CoPt3 [R-3m] by DFT-r2SCAN -> permittivity at 633 nm (ε1) -18, permittivity at 633 nm (ε2) 21